[r²SCAN] Nb3CrGa2C2 in P3m1: log moment slope with log volume = 1.17, hydrostatic bulk modulus = 174 GPa
[r²SCAN] ordered Sr0.75Ca0.25Zn in P4/mmm: reflectance (450 nm) = 60 %, reflectance (550 nm) = 61 %, reflectance (633 nm) = 59 %, reflectance (650 nm) = 58 %